Calculated properties

crystal & space group & case & theory & remark & result \\
\hline
orthorhombic bismuth metasilicate & Cmc2$_1$ & As$_{\mathrm{Si}}$ & HSE06 hybrid DFT & - & (+/−) charge transition level above the VBM 2.54 eV; (+/−) charge transition level below the CBM 1.48 eV \\
4H-SiC & P63mc & K on C's site, site 2b at 1/3 2/3 0.44 & r²SCAN with HSE06 band edges & further charges may be stable & (3+/2+) charge transition level above the VBM 1.03 eV; (3+/2+) charge transition level below the CBM 2.12 eV; (2+/+) charge transition level above the VBM 1.57 eV; (2+/+) charge transition level below the CBM 1.57 eV; (+/0) charge transition level above the VBM 2.29 eV; (+/0) charge transition level below the CBM 0.85 eV \\